Calculated properties

CoSi₂ (cobalt disilicide) [I4/mcm] was studied in r2SCAN, where its unit cell volume (Z = 4) equals 141.9 Å³.
AuPt₄ [C2/m] was studied in TM, where its unit cell volume equals 154.3 Å³ and its number of formula units Z equals 2.
IrPtCa₂N₂ [Pmmm] was studied in r2SCAN, where its unit cell volume equals 100.4 Å³ and its number of formula units Z equals 1.
Sr2TiGaN [P4/mmm] was studied in SevenNet-l3i5 (machine-learned potential), where its unit cell volume (5 atoms) equals 120.0 Å³.
Cr₅Re [P-1] was studied in HSE06, where its unit cell volume equals 70.78 Å³, its number of formula units Z equals 1 and its volume per atom equals 11.80 Å³.
Within PBEsol, AlNi₅Mn [P4/mmm] (remark: not the ground state) is found to have a unit cell volume of 82.31 Å³ and a number of formula units Z of 1.
Within PBEsol, WScMgO₄ [Imma] is found to have a unit cell volume of 315.7 Å³, a number of formula units Z of 4 and a volume per atom of 11.27 Å³.
AlInSb₂ [R3m] was studied in PBEsol, where its unit cell volume (hexagonal axes) equals 763.5 Å³, its number of formula units Z equals 6 and its volume per atom equals 31.81 Å³.